Simulation summary

Task: estimate the r2SCAN meta-GGA result for La<sub>2</sub>Mg<sub>6</sub>Ge<sub>3</sub> (space group #189).
Answer: field gradient Vzz (La) -5.14 ×10²¹ V/m², field gradient's asymmetry (La) 0.00, quadrupole coupling size (La) 25.6 MHz, highest NQR line (La) 5.49 MHz, field gradient Vzz (Ge) -2.43 ×10²¹ V/m² and field gradient's asymmetry (Ge) 0.52

Task: estimate the r2SCAN + SOC result for PdBr3 (space group C2/c).
Answer: valence spin splitting 0.00 meV, valence spin splitting coefficient α 0.00 eV Å, conduction spin splitting 0.00 meV and conduction spin splitting coefficient α 0.00 eV Å

Task: estimate the r2SCAN meta-GGA result for PaTeClO6 (space group Imma).
Answer: electrons per atom (filled shells, Pa 6d) 1.5, band centre from the valence band top (filled shells, Pa 6d) -3.54 eV, electrons per atom (filled shells, Pa 5f) 1.5, band centre from the valence band top (filled shells, Pa 5f) -2.23 eV, electrons per atom (filled shells, Te 5s) 0.7 and band centre from the valence band top (filled shells, Te 5s) -9.98 eV

Task: estimate the r2SCAN+rVV10 result for ThTe<sub>2</sub> (space group #164).
Answer: net moment 0.00 μB/atom